Computed values

* KCu2As2 in I4/mmm: PBEsol unit cell volume 182.5 Å³, number of atoms in the cell 10, volume per atom 18.25 Å³
* CdMg3O4 in Amm2: MACE-MPA-0 (machine-learned potential) unit cell volume 222.8 Å³, number of formula units Z 2, volume per atom 13.92 Å³
* Sc3InY2N6 in Pmmm: PBEsol cell volume V 150.4 Å³, number of formula units Z 1
* B2 TiRu: PBE+D3 conventional cell volume (2 atoms) 28.26 Å³, volume per atom 14.13 Å³
* LaMg2Pt4Al in R-3m: r2SCAN unit cell volume (hexagonal axes, 24 atoms) 439.4 Å³, volume per atom 18.31 Å³
* W3Co2Al3 in P-62m: r²SCAN+rVV10 unit-cell volume 113.2 Å³, number of atoms in the cell 8
* Zr2N in Fd-3m: r2SCAN conventional cell volume 780.5 Å³, number of formula units Z 16, volume per atom 16.26 Å³
* Cu2CdSnS4 in Ama2: PBEsol volume of the unit cell 667.0 Å³, number of formula units Z 4
* rock-salt LaS in Fm-3m: SevenNet-l3i5 (machine-learned potential) cell volume 203.2 Å³, number of formula units Z 4, volume per atom 25.40 Å³
* LiSiAsSe in Pca21: r²SCAN+rVV10 unit cell volume (16 atoms) 351.4 Å³
* ZrO2 in Pnma: MACE-MPA-0 (machine-learned potential) unit cell volume (Z = 4) 262.7 Å³
* Sn5S6 in C2/m: r²SCAN+rVV10 cell volume V (22 atoms) 534.6 Å³